Simulation summary

1. ScNbS4 (space group C2/m), electrons: HSE06 with spin–orbit coupling Seebeck coefficient at 300 K and a carrier concentration of 1e+18 cm⁻³ -423 μV K⁻¹, Seebeck coefficient at 300 K and a carrier concentration of 1e+19 cm⁻³ -242 μV K⁻¹, Seebeck coefficient at 300 K and a carrier concentration of 1e+20 cm⁻³ -115 μV K⁻¹, Seebeck coefficient at 300 K and a carrier concentration of 1e+21 cm⁻³ -40 μV K⁻¹
2. rhombohedral AlBiMg₂O₆ (space group R3), electron transport: r2SCAN with spin–orbit coupling Seebeck coefficient at 300 K and a carrier concentration of 1e+18 cm⁻³ -391 μV K⁻¹, Seebeck coefficient at 300 K and a carrier concentration of 1e+19 cm⁻³ -202 μV K⁻¹, Seebeck coefficient at 300 K and a carrier concentration of 1e+20 cm⁻³ -65 μV K⁻¹
3. rhombohedral NaO₆Sr₃Ta (space group R3̄c), electron transport: HSE06 with spin–orbit coupling Seebeck coefficient at 300 K and a carrier concentration of 1e+18 cm⁻³ -630 μV K⁻¹, Seebeck coefficient at 300 K and a carrier concentration of 1e+19 cm⁻³ -432 μV K⁻¹, Seebeck coefficient at 300 K and a carrier concentration of 1e+20 cm⁻³ -240 μV K⁻¹, Seebeck coefficient at 300 K and a carrier concentration of 1e+21 cm⁻³ -84 μV K⁻¹
4. CaY2Te4 (space group P2/m), holes: r2SCAN with spin–orbit coupling (remark: The undoped crystal's own electrons and holes change the coefficient by 10 μV/K or more up to 10¹⁹ per cm³ at 900 K, and the second set's often at heavier doping and lower temperature too. Those values hang on the gap, and on giving electrons and holes the same relaxation time. r2SCAN usually makes a gap too narrow. HSE06 gives these bands a gap of 0.90 eV) Seebeck coefficient at 300 K and a carrier concentration of 1e+18 cm⁻³ 379 μV K⁻¹, Seebeck coefficient at 300 K and a carrier concentration of 1e+19 cm⁻³ 198 μV K⁻¹, Seebeck coefficient at 300 K and a carrier concentration of 1e+20 cm⁻³ 90 μV K⁻¹, Seebeck coefficient at 300 K and a carrier concentration of 1e+21 cm⁻³ 25 μV K⁻¹
5. orthorhombic CaCuLaSSe₂ (space group Cmcm), electron transport: HSE06 with spin–orbit coupling Seebeck coefficient at 300 K and a carrier concentration of 1e+18 cm⁻³ -452 μV K⁻¹, Seebeck coefficient at 300 K and a carrier concentration of 1e+19 cm⁻³ -258 μV K⁻¹, Seebeck coefficient at 300 K and a carrier concentration of 1e+20 cm⁻³ -95 μV K⁻¹, Seebeck coefficient at 300 K and a carrier concentration of 1e+21 cm⁻³ -24 μV K⁻¹
6. L12 Al₃Lu, holes: HSE06 with spin–orbit coupling Seebeck coefficient at 300 K and a carrier concentration of 1e+18 cm⁻³ 1 μV K⁻¹, Seebeck coefficient at 300 K and a carrier concentration of 1e+19 cm⁻³ 1 μV K⁻¹, Seebeck coefficient at 300 K and a carrier concentration of 1e+20 cm⁻³ 1 μV K⁻¹, Seebeck coefficient at 300 K and a carrier concentration of 1e+21 cm⁻³ 0 μV K⁻¹
7. M'-LuTaO4 (space group P2/c), electrons: r2SCAN with spin–orbit coupling Seebeck coefficient at 300 K and a carrier concentration of 1e+18 cm⁻³ -662 μV K⁻¹, Seebeck coefficient at 300 K and a carrier concentration of 1e+19 cm⁻³ -464 μV K⁻¹, Seebeck coefficient at 300 K and a carrier concentration of 1e+20 cm⁻³ -269 μV K⁻¹, Seebeck coefficient at 300 K and a carrier concentration of 1e+21 cm⁻³ -100 μV K⁻¹
8. PrBi2O4Br (space group P4/mmm), electrons: r2SCAN with spin–orbit coupling Seebeck coefficient at 300 K and a carrier concentration of 1e+18 cm⁻³ -350 μV K⁻¹, Seebeck coefficient at 300 K and a carrier concentration of 1e+19 cm⁻³ -166 μV K⁻¹, Seebeck coefficient at 300 K and a carrier concentration of 1e+20 cm⁻³ -49 μV K⁻¹
9. D022 Al₃Nb, electron transport: r2SCAN with spin–orbit coupling (remark: The undoped crystal's own electrons and holes change the coefficient by 10 μV/K or more up to 10²⁰ per cm³ at 300 K, up to 10²⁰ at 600 K and up to 10²¹ at 900 K, and the second set's often at heavier doping and lower temperature too. Those values, of which some even have their sign reversed, hang on the overlap, and on giving electrons and holes the same relaxation time. HSE06 gives these bands no gap) Seebeck coefficient at 300 K and a carrier concentration of 1e+18 cm⁻³ 1 μV K⁻¹, Seebeck coefficient at 300 K and a carrier concentration of 1e+19 cm⁻³ 1 μV K⁻¹, Seebeck coefficient at 300 K and a carrier concentration of 1e+20 cm⁻³ -1 μV K⁻¹, Seebeck coefficient at 300 K and a carrier concentration of 1e+21 cm⁻³ -14 μV K⁻¹
10. orthorhombic Li₄Sb₄Sr₃ (space group Immm), electron transport: HSE06 with spin–orbit coupling Seebeck coefficient at 300 K and a carrier concentration of 1e+18 cm⁻³ -20 μV K⁻¹, Seebeck coefficient at 300 K and a carrier concentration of 1e+19 cm⁻³ -24 μV K⁻¹, Seebeck coefficient at 300 K and a carrier concentration of 1e+20 cm⁻³ -46 μV K⁻¹, Seebeck coefficient at 300 K and a carrier concentration of 1e+21 cm⁻³ -13 μV K⁻¹
11. hexagonal Li₂O₂ (space group P6̄m2), electron transport: HSE06 with spin–orbit coupling Seebeck coefficient at 300 K and a carrier concentration of 1e+18 cm⁻³ -546 μV K⁻¹, Seebeck coefficient at 300 K and a carrier concentration of 1e+19 cm⁻³ -349 μV K⁻¹, Seebeck coefficient at 300 K and a carrier concentration of 1e+20 cm⁻³ -167 μV K⁻¹, Seebeck coefficient at 300 K and a carrier concentration of 1e+21 cm⁻³ -54 μV K⁻¹
12. rhombohedral NdO₂Rb (space group R3̄m), holes: r2SCAN with spin–orbit coupling Seebeck coefficient at 300 K and a carrier concentration of 1e+18 cm⁻³ 806 μV K⁻¹, Seebeck coefficient at 300 K and a carrier concentration of 1e+19 cm⁻³ 608 μV K⁻¹, Seebeck coefficient at 300 K and a carrier concentration of 1e+20 cm⁻³ 411 μV K⁻¹, Seebeck coefficient at 300 K and a carrier concentration of 1e+21 cm⁻³ 228 μV K⁻¹
13. AlTaO4 (space group Pbcn), electrons: r2SCAN with spin–orbit coupling Seebeck coefficient at 300 K and a carrier concentration of 1e+18 cm⁻³ -618 μV K⁻¹, Seebeck coefficient at 300 K and a carrier concentration of 1e+19 cm⁻³ -420 μV K⁻¹, Seebeck coefficient at 300 K and a carrier concentration of 1e+20 cm⁻³ -228 μV K⁻¹, Seebeck coefficient at 300 K and a carrier concentration of 1e+21 cm⁻³ -65 μV K⁻¹
14. CaGeN2 (space group I-42d), electrons: r2SCAN with spin–orbit coupling Seebeck coefficient at 300 K and a carrier concentration of 1e+18 cm⁻³ -348 μV K⁻¹, Seebeck coefficient at 300 K and a carrier concentration of 1e+19 cm⁻³ -164 μV K⁻¹, Seebeck coefficient at 300 K and a carrier concentration of 1e+20 cm⁻³ -46 μV K⁻¹
15. orthorhombic Cd₂HgSSe₂ (space group Cmc2₁), electron transport: r2SCAN with spin–orbit coupling (remark: The undoped crystal's own electrons and holes change the coefficient by 10 μV/K or more up to 10¹⁸ per cm³ at 900 K, and the second set's often at heavier doping and lower temperature too. Those values hang on the gap, and on giving electrons and holes the same relaxation time. r2SCAN usually makes a gap too narrow. HSE06 gives these bands a gap of 1.11 eV) Seebeck coefficient at 300 K and a carrier concentration of 1e+18 cm⁻³ -179 μV K⁻¹, Seebeck coefficient at 300 K and a carrier concentration of 1e+19 cm⁻³ -58 μV K⁻¹
16. orthorhombic BiFS (space group Pnma), holes: HSE06 with spin–orbit coupling Seebeck coefficient at 300 K and a carrier concentration of 1e+18 cm⁻³ 689 μV K⁻¹, Seebeck coefficient at 300 K and a carrier concentration of 1e+19 cm⁻³ 491 μV K⁻¹, Seebeck coefficient at 300 K and a carrier concentration of 1e+20 cm⁻³ 297 μV K⁻¹, Seebeck coefficient at 300 K and a carrier concentration of 1e+21 cm⁻³ 126 μV K⁻¹
17. tetragonal FeNb₂PdSn₂ (space group I4̄2d), holes: r2SCAN with spin–orbit coupling (remark: The undoped crystal's own electrons and holes change the coefficient by 10 μV/K or more up to 10¹⁹ per cm³ at 600 K and up to 10²⁰ at 900 K, and the second set's often at heavier doping and lower temperature too. Those values, of which some even have their sign reversed, hang on the gap, and on giving electrons and holes the same relaxation time. HSE06 gives these bands a gap of 0.81 eV) Seebeck coefficient at 300 K and a carrier concentration of 1e+18 cm⁻³ 679 μV K⁻¹, Seebeck coefficient at 300 K and a carrier concentration of 1e+19 cm⁻³ 480 μV K⁻¹, Seebeck coefficient at 300 K and a carrier concentration of 1e+20 cm⁻³ 282 μV K⁻¹, Seebeck coefficient at 300 K and a carrier concentration of 1e+21 cm⁻³ 95 μV K⁻¹
18. orthorhombic BaCaN₃Ta (space group Cmcm), holes: r2SCAN with spin–orbit coupling Seebeck coefficient at 300 K and a carrier concentration of 1e+18 cm⁻³ 657 μV K⁻¹, Seebeck coefficient at 300 K and a carrier concentration of 1e+19 cm⁻³ 461 μV K⁻¹, Seebeck coefficient at 300 K and a carrier concentration of 1e+20 cm⁻³ 278 μV K⁻¹, Seebeck coefficient at 300 K and a carrier concentration of 1e+21 cm⁻³ 123 μV K⁻¹
19. natroxalate (C₂Na₂O₄), holes: r2SCAN with spin–orbit coupling (remark: The holes are so heavy that they may hop rather than move in bands, which the calculation assumes) Seebeck coefficient at 300 K and a carrier concentration of 1e+18 cm⁻³ 834 μV K⁻¹, Seebeck coefficient at 300 K and a carrier concentration of 1e+19 cm⁻³ 635 μV K⁻¹, Seebeck coefficient at 300 K and a carrier concentration of 1e+20 cm⁻³ 437 μV K⁻¹, Seebeck coefficient at 300 K and a carrier concentration of 1e+21 cm⁻³ 237 μV K⁻¹
20. monoclinic O₆SeSr₃ (space group P2₁/c), holes: r2SCAN with spin–orbit coupling (remark: The holes are so heavy that they may hop rather than move in bands, which the calculation assumes) Seebeck coefficient at 300 K and a carrier concentration of 1e+18 cm⁻³ 780 μV K⁻¹, Seebeck coefficient at 300 K and a carrier concentration of 1e+19 cm⁻³ 582 μV K⁻¹, Seebeck coefficient at 300 K and a carrier concentration of 1e+20 cm⁻³ 384 μV K⁻¹, Seebeck coefficient at 300 K and a carrier concentration of 1e+21 cm⁻³ 191 μV K⁻¹
21. orthorhombic CaPPt (space group Pmc2₁), holes: r2SCAN with spin–orbit coupling (remark: The undoped crystal's own electrons and holes change the coefficient by 10 μV/K or more up to 10²⁰ per cm³ at 300 K, up to 10²⁰ at 600 K and up to 10²¹ at 900 K, and the second set's often at heavier doping and lower temperature too. Those values, of which some even have their sign reversed, hang on the overlap, and on giving electrons and holes the same relaxation time. r2SCAN can close a real gap. HSE06 gives these bands no gap) Seebeck coefficient at 300 K and a carrier concentration of 1e+18 cm⁻³ -23 μV K⁻¹, Seebeck coefficient at 300 K and a carrier concentration of 1e+19 cm⁻³ -21 μV K⁻¹, Seebeck coefficient at 300 K and a carrier concentration of 1e+20 cm⁻³ -2 μV K⁻¹, Seebeck coefficient at 300 K and a carrier concentration of 1e+21 cm⁻³ 19 μV K⁻¹
22. HfZr2Se6 (space group P-3m1), electrons: r2SCAN with spin–orbit coupling (remark: The undoped crystal's own electrons and holes change the coefficient by 10 μV/K or more up to 10¹⁹ per cm³ at 600 K and up to 10¹⁹ at 900 K, and the second set's often at heavier doping and lower temperature too. Those values hang on the gap, and on giving electrons and holes the same relaxation time. r2SCAN usually makes a gap too narrow. HSE06 gives these bands a gap of 0.82 eV) Seebeck coefficient at 300 K and a carrier concentration of 1e+18 cm⁻³ -569 μV K⁻¹, Seebeck coefficient at 300 K and a carrier concentration of 1e+19 cm⁻³ -372 μV K⁻¹, Seebeck coefficient at 300 K and a carrier concentration of 1e+20 cm⁻³ -184 μV K⁻¹, Seebeck coefficient at 300 K and a carrier concentration of 1e+21 cm⁻³ -60 μV K⁻¹
23. terlinguaite (ClHg₂O), holes: r2SCAN with spin–orbit coupling Seebeck coefficient at 300 K and a carrier concentration of 1e+18 cm⁻³ 615 μV K⁻¹, Seebeck coefficient at 300 K and a carrier concentration of 1e+19 cm⁻³ 418 μV K⁻¹, Seebeck coefficient at 300 K and a carrier concentration of 1e+20 cm⁻³ 233 μV K⁻¹, Seebeck coefficient at 300 K and a carrier concentration of 1e+21 cm⁻³ 90 μV K⁻¹
24. orthorhombic N₃Sr₂Ta (space group Cmc2₁), electron transport: r2SCAN with spin–orbit coupling Seebeck coefficient at 300 K and a carrier concentration of 1e+18 cm⁻³ -416 μV K⁻¹, Seebeck coefficient at 300 K and a carrier concentration of 1e+19 cm⁻³ -224 μV K⁻¹, Seebeck coefficient at 300 K and a carrier concentration of 1e+20 cm⁻³ -74 μV K⁻¹, Seebeck coefficient at 300 K and a carrier concentration of 1e+21 cm⁻³ -51 μV K⁻¹
25. orthorhombic BaCuLaSSe₂ (space group Cmcm), electron transport: r2SCAN with spin–orbit coupling Seebeck coefficient at 300 K and a carrier concentration of 1e+18 cm⁻³ -433 μV K⁻¹, Seebeck coefficient at 300 K and a carrier concentration of 1e+19 cm⁻³ -240 μV K⁻¹, Seebeck coefficient at 300 K and a carrier concentration of 1e+20 cm⁻³ -84 μV K⁻¹
26. orthorhombic CuInS₄Ti (space group Imma), electron transport: r2SCAN with spin–orbit coupling (remark: The undoped crystal's own electrons and holes change the coefficient by 10 μV/K or more up to 10¹⁹ per cm³ at 300 K, up to 10²⁰ at 600 K and up to 10²⁰ at 900 K, and the second set's often at heavier doping and lower temperature too. Those values, of which some even have their sign reversed, hang on the gap, and on giving electrons and holes the same relaxation time. r2SCAN can close a real gap. HSE06 gives these bands a gap of 0.58 eV) Seebeck coefficient at 300 K and a carrier concentration of 1e+18 cm⁻³ 14 μV K⁻¹, Seebeck coefficient at 300 K and a carrier concentration of 1e+19 cm⁻³ -75 μV K⁻¹, Seebeck coefficient at 300 K and a carrier concentration of 1e+20 cm⁻³ -98 μV K⁻¹, Seebeck coefficient at 300 K and a carrier concentration of 1e+21 cm⁻³ -32 μV K⁻¹
27. tetragonal ordered Mg₀.₅Cd₀.₅GeAs₂ (space group I4̄), electron transport: HSE06 with spin–orbit coupling Seebeck coefficient at 300 K and a carrier concentration of 1e+18 cm⁻³ -181 μV K⁻¹, Seebeck coefficient at 300 K and a carrier concentration of 1e+19 cm⁻³ -57 μV K⁻¹, Seebeck coefficient at 300 K and a carrier concentration of 1e+20 cm⁻³ -55 μV K⁻¹
28. monoclinic BiGaO₅Zr (space group C2/c), electron transport: r2SCAN with spin–orbit coupling Seebeck coefficient at 300 K and a carrier concentration of 1e+18 cm⁻³ -606 μV K⁻¹, Seebeck coefficient at 300 K and a carrier concentration of 1e+19 cm⁻³ -409 μV K⁻¹, Seebeck coefficient at 300 K and a carrier concentration of 1e+20 cm⁻³ -220 μV K⁻¹, Seebeck coefficient at 300 K and a carrier concentration of 1e+21 cm⁻³ -74 μV K⁻¹
29. trigonal Al₂Mg₂S₃Te₂ (space group P3̄m1), holes: HSE06 with spin–orbit coupling Seebeck coefficient at 300 K and a carrier concentration of 1e+18 cm⁻³ 407 μV K⁻¹, Seebeck coefficient at 300 K and a carrier concentration of 1e+19 cm⁻³ 213 μV K⁻¹, Seebeck coefficient at 300 K and a carrier concentration of 1e+20 cm⁻³ 74 μV K⁻¹
30. triclinic Bi₃O₁₂SbW₂ (space group P1), electron transport: r2SCAN with spin–orbit coupling Seebeck coefficient at 300 K and a carrier concentration of 1e+18 cm⁻³ -537 μV K⁻¹, Seebeck coefficient at 300 K and a carrier concentration of 1e+19 cm⁻³ -340 μV K⁻¹, Seebeck coefficient at 300 K and a carrier concentration of 1e+20 cm⁻³ -152 μV K⁻¹, Seebeck coefficient at 300 K and a carrier concentration of 1e+21 cm⁻³ -37 μV K⁻¹
31. cubic CaPb₃ (space group Pm3̄m), holes: r2SCAN with spin–orbit coupling (remark: The undoped crystal's own electrons and holes change the coefficient by 10 μV/K or more up to 10²⁰ per cm³ at 300 K, up to 10²¹ at 600 K and up to 10²¹ at 900 K, and the second set's often at heavier doping and lower temperature too. Those values, of which some even have their sign reversed, hang on the overlap, and on giving electrons and holes the same relaxation time. r2SCAN can close a real gap. HSE06 gives these bands no gap) Seebeck coefficient at 300 K and a carrier concentration of 1e+18 cm⁻³ -16 μV K⁻¹, Seebeck coefficient at 300 K and a carrier concentration of 1e+19 cm⁻³ -16 μV K⁻¹, Seebeck coefficient at 300 K and a carrier concentration of 1e+20 cm⁻³ -15 μV K⁻¹, Seebeck coefficient at 300 K and a carrier concentration of 1e+21 cm⁻³ 9 μV K⁻¹
32. hexagonal HgP₂ (space group P6₃/mmc), holes: HSE06 with spin–orbit coupling Seebeck coefficient at 300 K and a carrier concentration of 1e+18 cm⁻³ 326 μV K⁻¹, Seebeck coefficient at 300 K and a carrier concentration of 1e+19 cm⁻³ 151 μV K⁻¹, Seebeck coefficient at 300 K and a carrier concentration of 1e+20 cm⁻³ 52 μV K⁻¹, Seebeck coefficient at 300 K and a carrier concentration of 1e+21 cm⁻³ 61 μV K⁻¹